DFT results

SrSn0.5Hf0.5O3–PbZrO3 heterointerface, (001) orientation, at the in-plane lattice constant of SrSn0.5Hf0.5O3 by a dielectric-dependent hybrid+SOC (remark: this method failed a lab check: barrier for electrons) => conduction band offset of PbZrO3 with respect to SrSn0.5Hf0.5O3 -1.802 eV
AlP–Ga0.5625In0.4375P heterointerface, (001) orientation, at the in-plane lattice constant of GaAs by HSE06+SOC => conduction band offset of Ga0.5625In0.4375P with respect to AlP 0.494 eV, valence band offset of AlP with respect to Ga0.5625In0.4375P -0.425 eV, calculated band gap Eg of AlP 1.886 eV, calculated band gap Eg of Ga0.5625In0.4375P 1.955 eV
AlSb/Al0.8125Ga0.1875Sb on AlSb(110) by HSE06+SOC => conduction band offset of Al0.8125Ga0.1875Sb with respect to AlSb -0.011 eV, valence band offset of AlSb with respect to Al0.8125Ga0.1875Sb -0.096 eV, calculated band gap Eg of AlSb 1.543 eV, calculated band gap Eg of Al0.8125Ga0.1875Sb 1.437 eV
InP0.625As0.375–Al0.125In0.875As heterointerface, (110) orientation, at the in-plane lattice constant of GaSb by HSE06+SOC => conduction band offset of Al0.125In0.875As with respect to InP0.625As0.375 -0.043 eV, valence band offset of InP0.625As0.375 with respect to Al0.125In0.875As -0.132 eV, calculated band gap Eg of InP0.625As0.375 0.579 eV, calculated band gap Eg of Al0.125In0.875As 0.404 eV
Al0.0625Ga0.9375As0.1875Sb0.8125–Al0.375Ga0.625As0.875Sb0.125 heterointerface, (001) orientation, at the in-plane lattice constant of InP by HSE06+SOC => conduction band offset of Al0.375Ga0.625As0.875Sb0.125 with respect to Al0.0625Ga0.9375As0.1875Sb0.8125 -0.162 eV, valence band offset of Al0.0625Ga0.9375As0.1875Sb0.8125 with respect to Al0.375Ga0.625As0.875Sb0.125 0.592 eV, calculated band gap Eg of Al0.0625Ga0.9375As0.1875Sb0.8125 0.694 eV, calculated band gap Eg of Al0.375Ga0.625As0.875Sb0.125 1.123 eV
In0.25Al0.75As0.375P0.625–ZnSe heterointerface, (110) orientation, at the in-plane lattice constant of GaAs by HSE06+SOC (remark: this method failed a lab check: barrier for electrons) => conduction band offset of ZnSe with respect to In0.25Al0.75As0.375P0.625 -0.0914 eV
InSb0.875P0.125–In0.4375Al0.5625As0.125Sb0.875 heterointerface, (001) orientation, at the in-plane lattice constant of InP0.25Sb0.75 by HSE06+SOC => conduction band offset of In0.4375Al0.5625As0.125Sb0.875 with respect to InSb0.875P0.125 0.554 eV, calculated band gap Eg of In0.4375Al0.5625As0.125Sb0.875 0.872 eV
Mg0.4375Cd0.5625S–ZnSe heterointerface, (001) orientation, at the in-plane lattice constant of ZnSe by HSE06+SOC => conduction band offset of ZnSe with respect to Mg0.4375Cd0.5625S 0.316 eV, valence band offset of Mg0.4375Cd0.5625S with respect to ZnSe -0.964 eV, calculated band gap Eg of Mg0.4375Cd0.5625S 2.972 eV, calculated band gap Eg of ZnSe 2.323 eV
SrZr0.25Sn0.75O3/Ba0.5Pb0.5ZrO3 on Ba0.5Pb0.5ZrO3(001) by a dielectric-dependent hybrid+SOC (remark: this method failed a lab check: barrier for electrons) => conduction band offset of Ba0.5Pb0.5ZrO3 with respect to SrZr0.25Sn0.75O3 0.439 eV
MgTe0.8125S0.1875–CdTe heterointerface, (001) orientation, at the in-plane lattice constant of CdTe by HSE06+SOC => conduction band offset of CdTe with respect to MgTe0.8125S0.1875 -0.821 eV, valence band offset of MgTe0.8125S0.1875 with respect to CdTe -0.589 eV, calculated band gap Eg of MgTe0.8125S0.1875 2.677 eV, calculated band gap Eg of CdTe 1.266 eV
AlSb0.8125As0.1875–Al0.0625Ga0.9375As0.3125Sb0.6875 heterointerface, (001) orientation, at the in-plane lattice constant of GaSb by HSE06+SOC => conduction band offset of Al0.0625Ga0.9375As0.3125Sb0.6875 with respect to AlSb0.8125As0.1875 -0.579 eV, valence band offset of AlSb0.8125As0.1875 with respect to Al0.0625Ga0.9375As0.3125Sb0.6875 -0.457 eV, calculated band gap Eg of AlSb0.8125As0.1875 1.44 eV, calculated band gap Eg of Al0.0625Ga0.9375As0.3125Sb0.6875 0.405 eV
In0.125Al0.375Ga0.5As0.625P0.375–AlAs heterointerface, (001) orientation, at the in-plane lattice constant of GaAs by HSE06+SOC => conduction band offset of AlAs with respect to In0.125Al0.375Ga0.5As0.625P0.375 -0.220 eV, valence band offset of In0.125Al0.375Ga0.5As0.625P0.375 with respect to AlAs 0.232 eV, calculated band gap Eg of In0.125Al0.375Ga0.5As0.625P0.375 1.960 eV, calculated band gap Eg of AlAs 1.971 eV
Ga0.625In0.375As–In0.8125Ga0.1875As0.6875P0.3125 heterointerface, (001) orientation, at the in-plane lattice constant of InP by HSE06+SOC => conduction band offset of In0.8125Ga0.1875As0.6875P0.3125 with respect to Ga0.625In0.375As 0.0164 eV, valence band offset of Ga0.625In0.375As with respect to In0.8125Ga0.1875As0.6875P0.3125 0.110 eV, calculated band gap Eg of Ga0.625In0.375As 0.602 eV, calculated band gap Eg of In0.8125Ga0.1875As0.6875P0.3125 0.728 eV
Hg0.5Cd0.5Se0.6875Te0.3125–Ga0.125In0.875As heterointerface, (110) orientation, at the in-plane lattice constant of InAs0.9375Sb0.0625 by HSE06+SOC (remark: this method failed a lab check: barrier for electrons) => conduction band offset of Ga0.125In0.875As with respect to Hg0.5Cd0.5Se0.6875Te0.3125 -0.118 eV
In0.4375Ga0.5625As0.0625P0.9375–Al0.9375In0.0625As heterointerface, (001) orientation, at the in-plane lattice constant of GaAs by HSE06+SOC => conduction band offset of Al0.9375In0.0625As with respect to In0.4375Ga0.5625As0.0625P0.9375 -0.006 eV, valence band offset of In0.4375Ga0.5625As0.0625P0.9375 with respect to Al0.9375In0.0625As 0.048 eV, calculated band gap Eg of In0.4375Ga0.5625As0.0625P0.9375 1.881 eV, calculated band gap Eg of Al0.9375In0.0625As 1.923 eV
AlSb–Ga0.6875In0.3125Sb heterointerface, (001) orientation, at the in-plane lattice constant of Ga0.6875In0.3125Sb by HSE06+SOC => conduction band offset of Ga0.6875In0.3125Sb with respect to AlSb -0.694 eV, valence band offset of AlSb with respect to Ga0.6875In0.3125Sb -0.431 eV, calculated band gap Eg of AlSb 1.408 eV, calculated band gap Eg of Ga0.6875In0.3125Sb 0.282 eV
Ga0.3125Al0.6875N–AlN heterointerface, (10−10) orientation, at the in-plane lattice constant of AlN by HSE06+SOC => conduction band offset of AlN with respect to Ga0.3125Al0.6875N 0.481 eV, calculated band gap Eg of Ga0.3125Al0.6875N 4.86 eV, calculated band gap Eg of AlN 5.64 eV
Mg0.3125Zn0.6875O/ZnO on ZnO(0001) by HSE06+SOC => conduction band offset of ZnO with respect to Mg0.3125Zn0.6875O -0.435 eV, calculated band gap Eg of Mg0.3125Zn0.6875O 3.15 eV, calculated band gap Eg of ZnO 2.47 eV
In0.25Al0.75As0.6875P0.3125–AlAs heterointerface, (001) orientation, at the in-plane lattice constant of AlAs by HSE06+SOC => conduction band offset of AlAs with respect to In0.25Al0.75As0.6875P0.3125 -0.029 eV, valence band offset of In0.25Al0.75As0.6875P0.3125 with respect to AlAs 0.084 eV, calculated band gap Eg of In0.25Al0.75As0.6875P0.3125 1.938 eV, calculated band gap Eg of AlAs 1.992 eV
Ga0.5Al0.5Sb–In0.875Ga0.125As0.75Sb0.25 heterointerface, (110) orientation, at the in-plane lattice constant of Al0.375Ga0.625Sb by HSE06+SOC => conduction band offset of In0.875Ga0.125As0.75Sb0.25 with respect to Ga0.5Al0.5Sb -1.216 eV, valence band offset of Ga0.5Al0.5Sb with respect to In0.875Ga0.125As0.75Sb0.25 0.142 eV, calculated band gap Eg of Ga0.5Al0.5Sb 1.176 eV, calculated band gap Eg of In0.875Ga0.125As0.75Sb0.25 0.103 eV
In0.5Al0.3125Ga0.1875P/Al0.4375Ga0.5625As on GaAs(001) by HSE06+SOC => conduction band offset of Al0.4375Ga0.5625As with respect to In0.5Al0.3125Ga0.1875P 0.140 eV, valence band offset of In0.5Al0.3125Ga0.1875P with respect to Al0.4375Ga0.5625As -0.423 eV, calculated band gap Eg of In0.5Al0.3125Ga0.1875P 2.198 eV, calculated band gap Eg of Al0.4375Ga0.5625As 1.916 eV
GaAs–Ga0.5625Al0.4375As heterointerface, (001) orientation, at the in-plane lattice constant of In0.125Al0.875As by HSE06+SOC => conduction band offset of Ga0.5625Al0.4375As with respect to GaAs 0.362 eV, valence band offset of GaAs with respect to Ga0.5625Al0.4375As 0.264 eV, calculated band gap Eg of GaAs 1.138 eV, calculated band gap Eg of Ga0.5625Al0.4375As 1.764 eV
InP0.875As0.125–InP0.5625As0.4375 heterointerface, (001) orientation, at the in-plane lattice constant of InP0.875As0.125 by HSE06+SOC => conduction band offset of InP0.5625As0.4375 with respect to InP0.875As0.125 -0.141 eV, valence band offset of InP0.875As0.125 with respect to InP0.5625As0.4375 -0.194 eV, calculated band gap Eg of InP0.875As0.125 1.227 eV, calculated band gap Eg of InP0.5625As0.4375 0.892 eV
GaAs–Al0.6875Ga0.3125As0.3125P0.6875 heterointerface, (001) orientation, at the in-plane lattice constant of GaAs by HSE06+SOC => conduction band offset of Al0.6875Ga0.3125As0.3125P0.6875 with respect to GaAs -0.0562 eV, valence band offset of GaAs with respect to Al0.6875Ga0.3125As0.3125P0.6875 0.598 eV, calculated band gap Eg of GaAs 1.30 eV, calculated band gap Eg of Al0.6875Ga0.3125As0.3125P0.6875 1.85 eV